Simulation summary

r2SCAN meta-GGA predicts that Y5ZrZn6 (space group Immm) has a cell volume V of 522.6 Å³ and a number of formula units Z of 2. HSE06 hybrid DFT predicts that MgAgCl3 (space group R-3) has a cell volume V (hexagonal axes) of 681.4 Å³ and a number of atoms in the cell of 30. r2SCAN+U predicts that RbIn2NpBr6 (space group R3, no. 146) has a cell volume V (hexagonal axes) of 1230 Å³, a number of atoms in the cell of 30 and a volume per atom of 41.01 Å³. PET-OMat-S (machine-learned potential) gives Hf2WTaO8 (space group Cmmm, no. 65) a cell volume V of 304.1 Å³ and a number of atoms in the cell of 24. HSE06 hybrid DFT predicts that Rb2CuBr3Cl (space group Amm2, no. 38) (remark: not the ground state) has a cell volume V (Z = 2) of 529.5 Å³ and a volume per atom of 37.82 Å³. r2SCAN+rVV10 predicts that NaAm5Se8 (space group I-4, no. 82) has a cell volume V (Z = 2) of 678.7 Å³. r2SCAN meta-GGA gives rubidium hexafluorophosphate (RbPF6) (space group Cmc21, no. 36) a cell volume V (32 atoms) of 520.3 Å³. r2SCAN-L gives C14 ZrAl2 (space group P63/mmc) a cell volume V (Z = 4) of 208.6 Å³. r2SCAN meta-GGA predicts that Fe4Co3Sn (space group R-3m) has a cell volume V (hexagonal axes) of 305.5 Å³, a number of atoms in the cell of 24 and a volume per atom of 12.73 Å³. r2SCAN meta-GGA predicts that AlB2-type vanadium diboride has a cell volume V of 23.26 Å³ and a number of formula units Z of 1. HISS gives Na2MnGeS4 (space group I-4, no. 82) a cell volume V of 382.1 Å³ and a number of atoms in the cell of 16. HSE06+D3 predicts that Sc2H2ClBr3 (space group P3m1) has a cell volume V of 152.8 Å³ and a number of atoms in the cell of 8. GGA-PBEsol gives Cs2PdS2 (space group Immm, no. 71) a cell volume V of 280.1 Å³, a number of formula units Z of 2 and a volume per atom of 28.01 Å³. r2SCAN meta-GGA predicts that SiOBr2 (space group I-4, no. 82) has a cell volume V (32 atoms) of 1004 Å³. GGA-PBEsol predicts that Cd2SeTe (space group R3m) has a cell volume V (hexagonal axes) of 1495 Å³, a number of formula units Z of 12 and a volume per atom of 31.16 Å³. r2SCAN+D4 predicts that (SCl2)(POCl3) (space group P-1, no. 2) has a cell volume V (16 atoms) of 411.7 Å³.